Calculated properties

crystal  space group  system  method  result
Be2PoTe  I-42d  Sb on Te's site  r2SCAN, against HSE06's band edges  acceptor level above the VBM 0.26 eV; trap depth of the deepest defect level, relative to the nearest band edge 0.26 eV
LaCo2AlO5  P-1  -  r2SCAN+U  density 6.35 g/cm³; energy above the convex hull of competing phases 50 meV/atom
TiV2Ni  P4mm  -  DFT (r2SCAN)  N(E_F) 1.05 per eV per atom
Y2ScAu6  C2/m  -  DFT (r2SCAN)  mean atomic volume 20 Å³/atom